r2SCAN+SOC predicts that MoNbTa2P4 (P3m1, no. 156) has an electronic DOS in a window of about ±0.2 eV centered on the Fermi energy of 0.302 states/eV per atom.

r2SCAN+rVV10 gives Nb2ZnC (P63/mmc) an electronic DOS in a window of about ±0.2 eV centered on the Fermi energy of 0.330 states/eV per atom.

r²SCAN predicts that ZnAuPd (Cm, no. 8) (under biaxial strain of -1.5% in the (001) plane) has an electronic DOS in a window of about ±0.2 eV centered on the Fermi energy of 0.224 states/eV per atom, an E_strain of 4.527 meV/atom and an average in-plane stress (tensile positive) of -3.157 GPa.

rVV10 gives a (10-10)-oriented surface of Mg2Ge (P-62m, no. 189) (12.3 Å thick) an electronic DOS in a window of about ±0.2 eV centered on the Fermi energy of 0.265 states/eV per atom.

rev-vdW-DF2 predicts that the (001) surface of ZrNiGe (P4/nmm) (12.8 Å film) has an electronic DOS in a window of about ±0.2 eV centered on the Fermi energy of 0.472 states/eV per atom.

HSE06 gives InFe2Y3 (P4/mmm, no. 123) (remark: doubtful: it relaxed to a cell whose proportions differ from the given one's by over 8%) an electronic DOS in a window of about ±0.2 eV centered on the Fermi energy of 0.394 states/eV per atom, a degree of spin polarisation around EF of 12.07 % and a largest atomic spin magnetic moment of 3.446 μB.

HISS gives Mn2Sn (I4/mmm) an electronic DOS in a window of about ±0.2 eV centered on the Fermi energy of 0.515 states/eV per atom, a degree of spin polarisation around EF of -52.85 % and a largest atomic spin magnetic moment of 4.263 μB.

r2SCAN+SOC predicts that C15 ScIr2 (Fd-3m) has an electronic DOS in a window of about ±0.2 eV centered on the Fermi energy of 0.693 states/eV per atom.

r²SCAN gives a (10-11)-oriented surface of Sn4AgAu2 (R-3m, no. 166) (3.9 Å thick) an electronic DOS in a window of about ±0.2 eV centered on the Fermi energy of 0.509 states/eV per atom.

LDA predicts that Zn2AgMg (Cmmm, no. 65) has an electronic DOS in a window of about ±0.2 eV centered on the Fermi energy of 0.294 states/eV per atom and an average Fermi velocity of 10.61 10⁵ m/s.

AM05 gives InAuPtCa (R3m, no. 160) an electronic DOS in a window of about ±0.2 eV centered on the Fermi energy of 0.435 states/eV per atom and an average Fermi velocity of 7.758 10⁵ m/s.

r2SCAN+D3(BJ)-ATM predicts that Al7Lu2Mg (P-4m2, no. 115) (remark: doubtful) has an electronic DOS in a window of about ±0.2 eV centered on the Fermi energy of 0.337 states/eV per atom.

HSE06 gives CuLuYO2 (I4mm, no. 107) an electronic DOS in a window of about ±0.2 eV centered on the Fermi energy of 0.162 states/eV per atom.

PBEsol+SOC gives fcc Sb (Fm-3m) an electronic DOS in a window of about ±0.2 eV centered on the Fermi energy of 0.681 states/eV per atom.

TM gives Ag2MgGeTe4 (I-42m) (on the lattice of K2MgGeTe4) an electronic DOS in a window of about ±0.2 eV centered on the Fermi energy of 0.056 states/eV per atom.

HSE06 gives Al4Ni2RhIr (R-3m, no. 166) an electronic DOS in a window of about ±0.2 eV centered on the Fermi energy of 0.450 states/eV per atom.